{"formula": "ordered LaSi0.25Ge0.75", "sg": "Cm, No. 8", "xc": "DFT-LDA", "electronic density of states near the Fermi level (within about 0.2 eV) [states/eV per atom]": 0.900}
{"formula": "TiAgAl", "sg": "P63/mmc", "xc": "vdW-DF3-opt1", "electronic density of states near the Fermi level (within about 0.2 eV) [states/eV per atom]": 0.941}
{"formula": "BaAg4Sb2", "sg": "P4_2/mnm, No. 136", "case": "(100) face, film thickness 4.2 Å", "xc": "hybrid DFT (HSE06)", "electronic density of states near the Fermi level (within about 0.2 eV) [states/eV per atom]": 0.207}
{"formula": "HfPdNi2Ge2", "sg": "P4mm", "case": "+3% biaxial strain in the (001) plane, other dimensions held", "xc": "hybrid DFT (HSE06)", "electronic density of states near the Fermi level (within about 0.2 eV) [states/eV per atom]": 0.661}
{"formula": "WMo2O6", "sg": "P42/mnm", "case": "(001) surface, 4.0 Å film", "xc": "r²SCAN+rVV10", "electronic density of states near the Fermi level (within about 0.2 eV) [states/eV per atom]": 0.194}
{"formula": "anti-NiAs-type RhB", "xc": "revTPSS", "electronic density of states near the Fermi level (within about 0.2 eV) [states/eV per atom]": 0.131}
{"formula": "Fe3Cu3Sb2As", "sg": "P-6", "xc": "r²SCAN+rVV10", "remark": "not the ground state", "electronic density of states near the Fermi level (within about 0.2 eV) [states/eV per atom]": 0.420, "near-E_F spin polarization [%]": -8.67, "max. atomic spin moment m_s [μ_B]": 3.000}
{"formula": "Cu2Ni3Sn2", "sg": "Cm, No. 8", "case": "+4.5% [100]/[010] shear strain", "xc": "DFT-LDA", "electronic density of states near the Fermi level (within about 0.2 eV) [states/eV per atom]": 0.638}